monoclinic LiAg3Cl4 (C2/m, monoclinic); PBE; min. internuclear distance 2.654 Å
monoclinic Sc4AlN5 (C2/m, monoclinic); PBEsol; min. internuclear distance 2.131 Å
orthorhombic Hf2GaSi (Pmn21, orthorhombic); PBEsol (remark: doubtful); min. internuclear distance 2.468 Å